Computed values

Within r²SCAN, ScW2Si2 (space group P4/mbm) is found to have a crystallographic density D$_x$ of 10.19 g/cm3, an avg. NN distance r$_{NN}$ of 2.575 Å, a lattice constant a of 6.824 Å, a c lattice constant of 3.280 Å and a ⟨d⟩ from the W site to its 6 NNs of 2.586 Å.

tetragonal LaAgGa$_2$Al$_4$ (space group P4/mmm, No. 123) was studied in r²SCAN, where its plasma frequency equals 3.8 eV, its rms Fermi velocity √⟨v_F²⟩ equals 0.64 ×10⁶ m/s, its N_↑(E$_F$) + N_↓(E$_F$) equals 0.27 per eV per atom, its electron–phonon coupling constant λ equals 0.38, its electron–phonon transport coupling constant λ$_{tr}$ equals 0.38 and its energy below which phonons contribute 50% of the transport coupling constant λ$_{tr}$ equals 12 meV.

Within r²SCAN, tetragonal Ti$_4$CoBi$_2$ (space group I4/mcm, No. 140) is found to have a shear modulus of 55 GPa and a modulus of elasticity of 137 GPa.

Within vdW-DF-cx, trigonal Ta$_2$CSeTe (space group P3m1, No. 156) is found to have a mean density of states in a window of roughly ±0.2 eV centred on E$_F$ of 0.194 states/eV per atom.

F incorporated on the O sublattice in monoclinic La$_2$MgPtO$_6$ (space group P2$_1$/c, No. 14) (site 4e at 0.34 0.21 0.04, in the growth that favours it most) was studied in r2SCAN with HSE06 band edges, where its charge-state +1 formation energy (E$_F$ at the VB maximum) equals -0.29 eV, its charge-state 0 formation energy (E$_F$ at the VB maximum) equals 1.79 eV and its charge-state -1 formation energy (E$_F$ at the VB maximum) equals 4.44 eV.

Within r²SCAN, hexagonal Ta$_2$VB$_6$ (space group P6/mmm, No. 191) is found to have a bulk modulus B of 285 GPa.

HfMn2H2 (space group I-4) (u: 5.4, double counting: fixed, bands: r2scan, kelvin: 600) was studied in r2SCAN+DMFT at 600 K with U = 5.4 eV and a fixed double counting, paramagnetic, where its paramagnetic DMFT band gap equals 0.0 eV, its DMFT long-time local moment along one axis in the paramagnetic state, maximum over sites equals 1.80 μB and its highest DMFT-calculated instantaneous local moment along the quantization axis equals 2.65 μB.

Within r2SCAN+rVV10, RbLiMnSe2 (space group I-4m2) is found to have a m$_n$* parallel to the (001) plane of 1.1 m_e and a m$_e$* along c of 5.8 m_e.

tetragonal HfRu$_2$Cu (space group P4/mmm, No. 123) (at 12 GPa) was studied in AM05, where its mean density of states in a window of roughly ±0.2 eV centred on E$_F$ equals 1.097 states/eV per atom.

Within r2SCAN with spin–orbit coupling, orthorhombic MoCoB (space group Pnma, No. 62) (remark: The undoped crystal's own electrons and holes change the coefficient by 10 μV/K or more up to 10²¹ per cm³ at 300 K, up to 10²¹ at 600 K and up to 10²¹ at 900 K, and the second set's often at heavier doping and lower temperature too. Those values hang on the overlap, and on giving electrons and holes the same relaxation time. r2SCAN can close a real gap. HSE06 gives these bands no gap) is found to have a Seebeck coefficient along c at zero doping and T = 300 K of 26 μV K⁻¹, a Seebeck coefficient along c at zero doping and T = 600 K of 30 μV K⁻¹ and a Seebeck coefficient along c at zero doping and T = 900 K of 26 μV K⁻¹.

monoclinic TlWOCl$_4$ (space group C2/m, No. 12) was studied in HSE, where its largest magnitude of the magnetisation integrated over one W-centred atomic sphere equals 0.40 μB.

Within r²SCAN, cubic Ba$_2$OsH$_6$ (space group Fm-3m, No. 225) (at 300 K) is found to have a lattice thermal conductivity κ$_L$ of 9.1 W/mK, a lattice thermal conductivity κ$_l$ in the absence of isotopic disorder of 9.2 W/mK, a lattice thermal conductivity κ$_L$ for 100 nm grains of 5.6 W/mK, a lattice thermal diffusivity of 6.2 mm²/s, a C$_V$ of 1.47 MJ/(m³ K) and a heat-capacity-weighted mean anharmonic linewidth relative to frequency (%) of 4.8.